First-principles data

InGa₇Sb₈ in F-43m, no. 216 by HSE06 + spin-orbit coupling -> undoped thermopower S at room temperature with relaxation time inversely proportional to the DOS -683 μV K⁻¹, undoped thermopower S at 600 K with relaxation time inversely proportional to the DOS -331 μV K⁻¹, undoped thermopower S at 900 K with relaxation time inversely proportional to the DOS -225 μV K⁻¹
MgZnTe₂ in P3m1, no. 156 by r²SCAN + spin-orbit coupling -> undoped thermopower S at 900 K with relaxation time inversely proportional to the DOS -900 μV K⁻¹
AgCu₂SbS₄ in I-42m, no. 121 by r²SCAN + spin-orbit coupling (remark: The undoped crystal's own electrons and holes change the coefficient by 10 μV/K or more up to 10¹⁹ per cm³ at 300 K, up to 10²⁰ at 600 K and up to 10²⁰ at 900 K, and the second set's often at heavier doping and lower temperature too. Those values, of which some even have their sign reversed, hang on the gap, and on giving electrons and holes the same relaxation time. r2SCAN usually makes a gap too narrow. HSE06 gives these bands a gap of 0.72 eV) -> undoped thermopower S at room temperature with relaxation time inversely proportional to the DOS -49 μV K⁻¹, undoped thermopower S at 600 K with relaxation time inversely proportional to the DOS -27 μV K⁻¹, undoped thermopower S at 900 K with relaxation time inversely proportional to the DOS -18 μV K⁻¹
half-Heusler MgCuSb in F-43m by HSE06 + spin-orbit coupling -> undoped thermopower S at room temperature with relaxation time inversely proportional to the DOS -1 μV K⁻¹, undoped thermopower S at 600 K with relaxation time inversely proportional to the DOS -2 μV K⁻¹, undoped thermopower S at 900 K with relaxation time inversely proportional to the DOS -2 μV K⁻¹
BaAgBiTe₃ in P2₁/m, no. 11 by r²SCAN + spin-orbit coupling (remark: The undoped crystal's own electrons and holes change the coefficient by 10 μV/K or more up to 10¹⁸ per cm³ at 300 K, up to 10¹⁹ at 600 K and up to 10²⁰ at 900 K, and the second set's often at heavier doping and lower temperature too. Those values, of which some even have their sign reversed, hang on the gap, and on giving electrons and holes the same relaxation time. r2SCAN usually makes a gap too narrow. HSE06 gives these bands a gap of 0.54 eV) -> undoped thermopower S at room temperature with relaxation time inversely proportional to the DOS -516 μV K⁻¹, undoped thermopower S at 600 K with relaxation time inversely proportional to the DOS -278 μV K⁻¹, undoped thermopower S at 900 K with relaxation time inversely proportional to the DOS -190 μV K⁻¹
In₂Te₂S in C2/m, no. 12 by r²SCAN + spin-orbit coupling -> undoped thermopower S at 900 K with relaxation time inversely proportional to the DOS -568 μV K⁻¹
chalcopyrite AgGaSe₂ by r²SCAN + spin-orbit coupling (remark: The undoped crystal's own electrons and holes change the coefficient by 10 μV/K or more up to 10¹⁸ per cm³ at 900 K, and the second set's often at heavier doping and lower temperature too. Those values hang on the gap, and on giving electrons and holes the same relaxation time. r2SCAN usually makes a gap too narrow. HSE06 gives these bands a gap of 1.41 eV) -> undoped thermopower S at 600 K with relaxation time inversely proportional to the DOS -702 μV K⁻¹, undoped thermopower S at 900 K with relaxation time inversely proportional to the DOS -456 μV K⁻¹
ScCuSi in P-62m, no. 189 by r²SCAN + spin-orbit coupling (remark: The undoped crystal's own electrons and holes change the coefficient by 10 μV/K or more up to 10²¹ per cm³ at 300 K, up to 10²¹ at 600 K and up to 10²¹ at 900 K, and the second set's often at heavier doping and lower temperature too. Those values, of which some even have their sign reversed, hang on the overlap, and on giving electrons and holes the same relaxation time. r2SCAN can close a real gap. HSE06 gives these bands no gap) -> undoped thermopower S at room temperature with relaxation time inversely proportional to the DOS -10 μV K⁻¹, undoped thermopower S at 600 K with relaxation time inversely proportional to the DOS -14 μV K⁻¹, undoped thermopower S at 900 K with relaxation time inversely proportional to the DOS -13 μV K⁻¹
K2SiP2 in Ibam by r²SCAN + spin-orbit coupling -> undoped thermopower S at 900 K with relaxation time inversely proportional to the DOS -350 μV K⁻¹
Bi₆MoO₁₂ in R-3, no. 148 by r²SCAN + spin-orbit coupling -> undoped thermopower S at 900 K with relaxation time inversely proportional to the DOS 219 μV K⁻¹